DFT results

formula & symmetry & functional & result \\
\hline
KSc$_{18}$Te$_{21}$ & P$\bar{6}$2m & r²SCAN+rVV10 & formation energy -1.4 eV/atom \\
YScZr$_2$P$_4$ & P2/m & r²SCAN & nearest neighbours (Zr–P) 2.64 Å; nearest neighbours (Sc–P) 2.70 Å; nearest neighbours (Y–P) 2.75 Å \\